r²SCAN run on TiTaSb [I4/mmm, tetragonal] finished: resistivity × MFP, worst axis = 54.3 ×10⁻¹⁶ Ω m²
r²SCAN run on Sr3Pt4Zn4 [Immm, orthorhombic] finished: resistivity × MFP, worst axis = 24.1 ×10⁻¹⁶ Ω m²
r²SCAN run on Hf4SnC2Te [P-6m2] finished: resistivity × MFP, worst axis = 80.6 ×10⁻¹⁶ Ω m²
r²SCAN run on La2Pd2In [Immm] finished: resistivity × MFP, worst axis = 16.6 ×10⁻¹⁶ Ω m²
r²SCAN+rVV10 run on Co2Se3S [C2/m] finished: resistivity × MFP, worst axis = 30.0 ×10⁻¹⁶ Ω m²
r²SCAN run on Zr2Ti5Co2Zn [P4/mbm, tetragonal] finished: resistivity × MFP, worst axis = 30.2 ×10⁻¹⁶ Ω m², transport spin polarization = -3 %
r²SCAN run on LaHfNbN3 [P21/m, monoclinic] finished: resistivity × MFP, worst axis = 49.1 ×10⁻¹⁶ Ω m²
r²SCAN run on Ho3Tl5 [Cmcm, orthorhombic] finished: resistivity × MFP, worst axis = 24.6 ×10⁻¹⁶ Ω m²
r²SCAN run on HfTiMoAl [P4mm, tetragonal] finished: resistivity × MFP, worst axis = 20.2 ×10⁻¹⁶ Ω m²
r²SCAN run on SrY3Ru [P63/mmc] finished: resistivity × MFP, worst axis = 53.1 ×10⁻¹⁶ Ω m², transport spin polarization = -20 %
r²SCAN run on CrPd5Au2 [I4/mmm, tetragonal] finished: resistivity × MFP, worst axis = 10.7 ×10⁻¹⁶ Ω m², transport spin polarization = 8 %
r²SCAN run on SrGaSn [P-6m2, hexagonal] finished: resistivity × MFP, worst axis = 35.7 ×10⁻¹⁶ Ω m²
r²SCAN run on Sc2MgTiO [P4/mmm, tetragonal] finished: resistivity × MFP, worst axis = 37.6 ×10⁻¹⁶ Ω m²
r²SCAN run on Y5MgAu6 [Immm, orthorhombic] finished: resistivity × MFP, worst axis = 17.9 ×10⁻¹⁶ Ω m²
r²SCAN run on ScCo2AlC [Cmcm, orthorhombic] finished: resistivity × MFP, worst axis = 21.2 ×10⁻¹⁶ Ω m²
r²SCAN+rVV10 run on Sc6BiSb2Te3 [C2/m, monoclinic] finished: resistivity × MFP, worst axis = 23.0 ×10⁻¹⁶ Ω m²
r²SCAN run on Mg5Au4Ge [P4/mmm, tetragonal] finished: resistivity × MFP, worst axis = 12.6 ×10⁻¹⁶ Ω m²
r²SCAN run on Ag3F [Pmm2, orthorhombic] finished: resistivity × MFP, worst axis = 83.9 ×10⁻¹⁶ Ω m²
r²SCAN run on Ba3Sr2InAl5 [P-6m2, hexagonal] finished: resistivity × MFP, worst axis = 49.6 ×10⁻¹⁶ Ω m², transport spin polarization = 8 %
r²SCAN run on Ca3PtAu3 [C2/m, monoclinic] finished: resistivity × MFP, worst axis = 33.2 ×10⁻¹⁶ Ω m²
r²SCAN run on CaIr2In9 [P6/mmm] finished: resistivity × MFP, worst axis = 33.3 ×10⁻¹⁶ Ω m²
r²SCAN run on Sr3GaSn2 [Pnma] finished: resistivity × MFP, worst axis = 195 ×10⁻¹⁶ Ω m²
r²SCAN run on Ta4InAlC2 [P-6m2, hexagonal] finished: resistivity × MFP, worst axis = 41.4 ×10⁻¹⁶ Ω m²
r²SCAN run on Y4ZnInAl2 [R-3m, rhombohedral] finished: resistivity × MFP, worst axis = 29.5 ×10⁻¹⁶ Ω m²